Simulation summary

At the r2SCAN+rVV10 level, C17H17ClIN3O [Cc] shows an I quadrupolar coupling constant CQ (absolute value) of 35.4 MHz, a highest-frequency I NQR line of 10.1 MHz, a principal EFG component Vzz at the Cl site of 35.1 ×10²¹ V/m², an EFG asymmetry parameter η at the Cl site of 0.15, a Cl quadrupolar coupling constant CQ (absolute value) of 69.3 MHz and a highest-frequency Cl NQR line of 34.8 MHz.
At the DFT (r2SCAN) level, Ba2BiScTi2O9 [No. 65] shows a Bi quadrupolar coupling constant CQ (absolute value) of 35.7 MHz, a highest-frequency Bi NQR line of 5.96 MHz, a principal EFG component Vzz at the Sc site of -5.08 ×10²¹ V/m², an EFG asymmetry parameter η at the Sc site of 0.52, a Sc quadrupolar coupling constant CQ (absolute value) of 27.0 MHz and a highest-frequency Sc NQR line of 5.63 MHz.